Calculated properties

formula	space group	case	functional	remark	result
half-Heusler PdTiSb	-	double counting: fixed, bands: pbesol, kelvin: 600	PBEsol+DMFT at 600 K with a fixed double counting	-	magnetic ions' share of the states at the poorer edge of the gap by DMFT, taken as 0 if there is no gap or a wide band sets it 0.00 %
NpMnSe3	Cmcm	-	r2SCAN	-	mean Bader basin volume (Mn) 12.1 Å³; mean Bader basin volume (Np) 20.2 Å³; mean Bader basin volume (Se) 27.6 Å³
Li4TaO4	I4/m	-	r2SCAN	-	states at the Fermi level 0.028 per eV per atom
BeCdS2	Pna2_1	300 K	r2SCAN	-	cubic forces at classical thermal displacements percent of harmonic 19; four phonon percent of heat carrying phonons scattering 8; tunnelling percent of conductivity 2
PaMnRa2O6	I4/mmm	-	r2SCAN+U shifted to the HSE06 gap	-	refractive index at long wavelengths 2.08; electronic permittivity 4.34; refractive index at 589 nm 2.14; birefringence at long wavelengths 0.091; birefringence at 589 nm 0.117; Abbe number 26
Hg4OF6	P6_3mc	-	r2SCAN	-	hole mass (in the ab plane) 5.5 m_e; hole mass (along c) 3.6 m_e
F-43m ZnS(110) on R-3c Ga2O3(01-12)	-	-	r2SCAN+rVV10 with HSE06 band edges	-	valence offset (film less substrate) 1.97 eV; conduction offset (film less substrate) 0.738 eV
Cu2AsPO7	Cm	-	r2SCAN and HSE06	-	largest longitudinal e 0.28 C/m²; largest longitudinal d 3.7 pC/N; largest shear d 10.0 pC/N; size of hydrostatic d 5.2 pC/N; largest longitudinal g 46.0 mV m/N; largest thickness coupling k2 1.0 %
GaBa4I2Br	P2/m	-	HSE06	-	theoretical band gap with spin-orbit coupling 0.00 eV
pentacopper silicide	P-62m	-3% uniaxial deformation along [11-20], cell otherwise fixed	HSE06	-	lowest optical phonon at the zone centre (negative if imaginary) 102.1 cm⁻¹
Au4Ca2Ba	Immm	-	r2SCAN	-	elastic constant (C11) 62.0 GPa; elastic constant (C12) 40.5 GPa; elastic constant (C13) 32.1 GPa; elastic constant (C22) 82.2 GPa; elastic constant (C23) 51.3 GPa; elastic constant (C33) 92.3 GPa
Fm-3m ScS(100) on P63mc CdS(10-10)	-	-	r2SCAN+rVV10	-	shortest distance across 2.61 Å; interface dipole -1.50 eV
In9Rh2	P2_1/c	-	r2SCAN	-	field gradient Vzz (Rh) -1.36 ×10²¹ V/m²; field gradient's asymmetry (Rh) 0.97
GaScMgO4	Imma	scandium-site vacancy	r2SCAN with HSE06 band edges	-	emission width at 300 K (electron capture at charge -2) 0.65 eV
NaCdAuTe2	Pccm	-	r2SCAN+rVV10 shifted to the HSE06 gap	-	refractive index at 589 nm (along a) 2.98; refractive index at 589 nm (along b) 3.45; refractive index at 589 nm (along c) 2.89
hafnium nitride (100)/silicon diselenide (110) junction	-	-	r2SCAN+rVV10	this method failed a lab check: work of separation	work of separation 1.22 J/m²
Sn3(PO4)2	P21/c	(10-2) surface, ending in O over O and 2 Sn, from the bulk band edges	r2SCAN	-	surface ionization energy 6.35 eV
Al7YN8	Cm	-	r2SCAN	signs depend on the cell's orientation	piezoelectric stress coefficient (e31) -0.05 C/m²; piezoelectric stress coefficient (e32) 0.27 C/m²; piezoelectric stress coefficient (e33) -0.12 C/m²; piezoelectric stress coefficient (e35) -0.38 C/m²
S2As2O9	P2_1/c	under an applied pressure of 1 GPa	r2SCAN+D3(BJ)	doubtful: the result may have an error that comes from the set-up or the analysis	electron effective mass 1.69 electron masses
Ga2Ru2YLa	P-3m1	-	r2SCAN	-	field gradient Vzz (La) -13.1 ×10²¹ V/m²; field gradient's asymmetry (La) 0.00; quadrupole coupling size (La) 65.2 MHz; highest NQR line (La) 14.0 MHz; field gradient Vzz (Y) -5.68 ×10²¹ V/m²; field gradient's asymmetry (Y) 0.00
ZnCaGe	P-6m2	conduction electrons	HSE06 + SOC	-	highest power factor over relaxation time (300 K) 1.5 ×10¹⁰ W/(m K² s); highest power factor over relaxation time (600 K) 1.7 ×10¹⁰ W/(m K² s); highest power factor over relaxation time (900 K) 0.82 ×10¹⁰ W/(m K² s)
Sn–Si–Te glass (14 at.% Sn, 19 at.% Si and 67 at.% Te)	-	-	r2SCAN with HSE06's shift	a learned potential made the glass	refractive index at 1550 nm 3.849
sodium sulfide	Pnma	-	vdW-DF-cx	-	magnetic moment 0.00 μB per atom
AlPtRuMg	F-43m	-	PET-OMat-S (machine-learned potential)	-	formation energy -0.67 eV per atom